cubic aluminum monoselenide (Fm3̄m) | SOGGA | unit cell volume 155.5 Å³ | number of atoms in the cell 8
hexagonal SnCa₃ (P6₃/mmc) | r2SCAN | unit cell volume 249.3 Å³ | number of atoms in the cell 8
trigonal cobalt metaphosphate (P3̄1m) | r2SCAN (remark: not the ground state) | unit-cell volume 77.72 Å³ | number of atoms in the cell 9 | volume per atom 8.636 Å³
Sn7Si9 (R3m) | PET-OMAD-S (machine-learned potential) | volume of the conventional unit cell (hexagonal axes, 48 atoms) 1238 Å³
tetragonal potassium metagallate (P4/mmm) | rev-vdW-DF2 | cell volume (4 atoms) 59.40 Å³ | volume per atom 14.85 Å³
orthorhombic TiInAgS₃ (Cmcm) | PET-MAD-S 1.6 (machine-learned potential) | cell volume V (Z = 4) 519.4 Å³
Zn2AlBiO6 (R3) | r2SCAN | unit cell volume (hexagonal axes) 324.9 Å³ | number of formula units Z 3 | volume per atom 10.83 Å³
Hf2TaTiO8 (Pmm2) | SevenNet-l3i5 (machine-learned potential) | unit cell volume (Z = 1) 131.2 Å³